Simulation summary

At the r2SCAN meta-GGA level, orthorhombic Ag2S [Cmcm] shows a density of 6.73 g/cm³, an energy above competing phases of -46 meV/atom and a cohesive energy of 3.01 eV/atom. Experiment gives Ag2S (P21/c) a cohesive energy of 3.03 eV per atom (heats of formation). Experiment gives Ag2S (argentite/acanthite) a density of 7.3 g/cm³. According to r2SCAN meta-GGA, orthorhombic Fe4ZnAl5 [Pmmm] has an elastic constant (C11) of 246 GPa, an elastic constant (C12) of 94.3 GPa, an elastic constant (C13) of 59.9 GPa, an elastic constant (C22) of 149 GPa, an elastic constant (C23) of 106 GPa and an elastic constant (C33) of 238 GPa. At the HSE06 hybrid DFT level, tetragonal SrMnSb2 [P4/nmm] (+0.75% biaxial strain in the (001) plane) shows a net magnetic moment of 0.00 μB per atom. At the DD-RSH-CAM level, a V_O center in orthorhombic Bi2SiO5 [Cmc21] (site 8b at 0.25 0.49 0.22) (remark: further charges may be stable) shows a transition level above valence band (+2/0) of 3.17 eV and a transition level below conduction band (+2/0) of 1.76 eV. At the r2SCAN+rVV10 level, Ba3Tl4Sb4 [Immm] shows a states at the Fermi level of 0.18 per eV per atom. At the r2SCAN meta-GGA level, tetragonal Ti6Os5Hg [P4/mmm] shows a volume of 15.3 Å³ per atom. At the r2SCAN+DMFT at 600 K with a fixed double counting level, orthorhombic Tb3Ni6Sn5 [Immm] (remark: 4f levels left out) shows a magnetic ions' share of the states at the poorer edge of the gap by DMFT, taken as 0 if there is no gap or a wide band sets it of 0.00 %. At the r2SCAN+rVV10 and r2SCAN level, rhombohedral K3Ag3As2 [R-3m] shows a mean longitudinal polar phonon of 16 meV. At the r2SCAN meta-GGA level, monoclinic Sr8Ga3N8 [C2/m] shows a states at the Fermi level per eV per atom of its element (Sr 4d) of 0.044, a states at the Fermi level per eV per atom of its element (Ga 4s) of 0.013, a states at the Fermi level per eV per atom of its element (Ga 4p) of 0.034 and a states at the Fermi level per eV per atom of its element (N 2p) of 0.066. According to r2SCAN meta-GGA, monoclinic Mg2ScNbO6 [C2/m] (remark: doubtful: two programs disagree under PBEsol) has a lowest optical phonon at the zone centre (negative if imaginary) of -46.54 cm⁻¹. At the r2SCAN meta-GGA level, orthorhombic Nb3CoC [Cmcm] shows a field gradient Vzz (Co) of -6.46 ×10²¹ V/m², a field gradient's asymmetry (Co) of 0.78, a quadrupole coupling size (Co) of 65.6 MHz, a highest NQR line (Co) of 13.1 MHz, a field gradient Vzz (C) of -0.10 ×10²¹ V/m² and a field gradient's asymmetry (C) of 0.25. At the r2SCAN meta-GGA level, triclinic Ag3CuS2 [P1] shows a formation energy of -0.13 eV per atom. At the r2SCAN meta-GGA level, inverse Heusler Fe2CoGe shows a lowest optical phonon at the zone centre (negative if imaginary) of 217.9 cm⁻¹. At the GGA-PBEsol level, tetragonal CaAgSbO4 [I-4] shows a lowest optical phonon at the zone centre (negative if imaginary) of 37.89 cm⁻¹. At the SOGGA level, a (0 0 1) slab of orthorhombic Ir2RhAl8 [Immm] (17.1 Å film) shows a work function of 4.66 eV. At the r2SCAN meta-GGA level, trigonal Mg2LaAs2 [P-3m1] (+3% biaxial strain in the (0001) plane) (remark: doubtful) shows an energy relative to the unstrained cell of 14.62 meV/atom. According to rev-vdW-DF2, monoclinic TaSn2PtS8 [P2/m] (-1% biaxial strain in the (001) plane) (remark: doubtful: the average over energy may be far from the value at the Fermi level itself, and can even change the other way) has a density of states within about 0.4 eV of the Fermi level of 0.249 states/eV per atom. According to r2SCAN+rVV10, monoclinic RbK5Cl6 [C2/m] has a distance to the next valence band of 0.00 eV. At the r2SCAN meta-GGA level, Sc10RuZn3 [P63/mmc] shows a density of 4.20 g/cm³. According to r2SCAN+rVV10, GeSbSe2Br [R-3m] has a barrier to sliding of 1.30 meV/Å² and a barrier to sliding, at the harder gap if there are two of 2.16 meV/Å². At the HSE06 hybrid DFT level, tetragonal PbFe2S4 [I4/m] shows a lowest optical phonon at the zone centre (negative if imaginary) of -60.99 cm⁻¹. According to r2SCAN meta-GGA, tetragonal Ti2Ni3Zn [P4/mmm] has a resistivity times mean free path along worst axis of 11.3 ×10⁻¹⁶ Ω m². According to HSE06 hybrid DFT, rhombohedral Li2MnGe3O8 [R-3m] has a computed least direct gap of 2.93 eV. At the r2SCAN+rVV10 level, triclinic C26H20Eu2N4O18 [P-1] shows a formation energy of -0.62 eV per atom.